Within DFT (r2SCAN), Sc3Pt2Al (space group Immm) (-3% biaxial strain in (001), no Poisson relaxation) is found to have a lowest zone-centre optic mode frequency (negative when imaginary) of 65.64 cm-1.